Calculated properties

HSE06 run on RbAgCuF₆ (space group #5) finished: computed minimum direct band gap = 2.64 eV